rock-salt HfN in Fm-3m, #225
functional: r²SCAN with the coupling to phonons
Sommerfeld coefficient γ in r2SCAN: 2.75 mJ/(mol K²)
experiment: Sommerfeld coefficient 2.72 mJ/(mol K²) (B1, low-temperature specific heat)